First-principles data

We ran r²SCAN on a pair made of a substitutional Au impurity and Fe at an interstitial site in diamond cubic silicon and found that its association energy (Au_Si^{×} + Fe_i^{•} -> (Au_Si–Fe_i)^{•}, > 0 is attractive) is 0.91 eV, its association energy (Au_Si′ + Fe_i^{•} -> (Au_Si–Fe_i)^{×}, > 0 is attractive) is 1.17 eV and its association energy (Au_Si′ + Fe_i^{×} -> (Au_Si–Fe_i)′, > 0 is attractive) is 0.70 eV. When a pair made of Zn on the Al site and Zn on the Al site in wurtzite aluminum nitride (P63mc) is calculated with HSE, the association energy (Zn_Al^{×} + Zn_Al^{•} -> (Zn_Al–Zn_Al)^{•}, > 0 is attractive) is 0.27 eV, the association energy (Zn_Al^{×} + Zn_Al^{×} -> (Zn_Al–Zn_Al)^{×}, > 0 is attractive) is 0.11 eV, the association energy (Zn_Al′ + Zn_Al^{×} -> (Zn_Al–Zn_Al)′, > 0 is attractive) is 0.28 eV and the association energy (Zn_Al′ + Zn_Al′ -> (Zn_Al–Zn_Al)′′, > 0 is attractive) is -0.63 eV. We ran r²SCAN on Ca on Hf's site next to Si on Hf's site in monoclinic HfO2 (P21/c) (remark: the host may rearrange around Ca_Hf–Si_Hf(+1); a lower state of Ca_Hf–Si_Hf(+1) may be missing; the host may rearrange around Ca_Hf(0)) and found that its association energy (Ca_Hf^{×} + Si_Hf^{•} -> (Ca_Hf–Si_Hf)^{•}, > 0 is attractive) is 1.23 eV. When a pair made of N on the O site and Si on the Zn site in wurtzite zinc(II) oxide (P63mc) is calculated with HSE, the association energy (N_O′ + Si_Zn^{••} -> (N_O–Si_Zn)^{•}, > 0 is attractive) is 1.70 eV.